Crystal	Space group	Functional	Result
CoReS₄	No. 65	PBEsol+DMFT	electronic specific heat coefficient 14.712 mJ/(mol K²)
HfMn₆Ga₆	No. 44	r2SCAN	energy above hull (E_hull) 49 meV atom⁻¹; cohesive energy per atom 3.53 eV atom⁻¹; N(EF) 0.38 per eV per atom; bare electronic specific heat coefficient γ 11.6 mJ/(mol K²); calculated density 7.90 g/cm3; spin-orbit-corrected formation energy per atom -0.237 eV atom⁻¹